First-principles data

MACE-MPA-0 (machine-learned potential) run on PdRuSi in P-62m, no. 189 finished: unit cell volume = 126.3 Å³, number of atoms in the cell = 9
PW91 run on PbSnSTe in P4/mmm finished: unit cell volume (4 atoms) = 122.5 Å³
HSE06 run on FO4PV in C2/c, no. 15 finished: unit cell volume (Z = 4) = 328.4 Å³
PET-MAD-S 1.6 (machine-learned potential) run on AlCaRh in P-62m, no. 189 finished: unit cell volume = 170.2 Å³, number of atoms in the cell = 9
r²SCAN run on Cu4Ge4U3 in Immm, no. 71 finished: unit cell volume (22 atoms) = 398.0 Å³
PET-MAD-S 1.6 (machine-learned potential) run on sphalerite SeZn finished: unit cell volume = 181.9 Å³, number of atoms in the cell = 8
r²SCAN run on F3V in Pm-3m, no. 221 finished: unit cell volume = 56.87 Å³, number of atoms in the cell = 4
r²SCAN run on AgMg2GaTe4 in I-42m finished: unit cell volume = 515.5 Å³, number of atoms in the cell = 16
HSE06 run on MgHgSn2As2P2 in C2 finished: unit cell volume = 423.2 Å³, number of formula units Z = 2, volume per atom = 26.45 Å³
HSE03 run on CoPt8 in I4/mmm, no. 139 finished: unit cell volume (18 atoms) = 269.2 Å³, volume per atom = 14.96 Å³
HSE06 run on five-layer Aurivillius Bi4O18Sr2Ti5 in Aea2, no. 41 finished: unit cell volume (116 atoms) = 1467 Å³
PBEsol run on Ni2Sn in P63/mmc finished: unit cell volume = 80.77 Å³, number of atoms in the cell = 6, volume per atom = 13.46 Å³
LDA run on AgAuInSb in P3m1, no. 156 finished: unit cell volume = 87.04 Å³, number of atoms in the cell = 4, volume per atom = 21.76 Å³
r²SCAN run on CrGeLiO4 in Imma, no. 74 finished: unit cell volume (Z = 4) = 276.6 Å³
GFN1-xTB (tight binding) run on InGa3N3Sb in Pmm2 finished: unit cell volume = 127.4 Å³, number of atoms in the cell = 8
r²SCAN run on Ni5SZn in P4/mmm, no. 123 finished: unit cell volume (Z = 1) = 78.61 Å³